Computed values

Q: What does DFT-r2SCAN give for ZnNiSc2C (P4/mmm)?
A: The unscreened plasma frequency is 3.65 eV, the rms Fermi velocity ⟨v_F²⟩^(1/2) is 3.72 ×10⁵ m/s, the product of electrical resistivity ρ and carrier mean free path λ is 14.6 ×10⁻¹⁶ Ω m², the minimum plasma energy ħω_p is 3.42 eV, the plasma frequency along the direction where it is highest is 4.07 eV and the figure of merit ρλ along the optimal transport axis is 11.5 ×10⁻¹⁶ Ω m².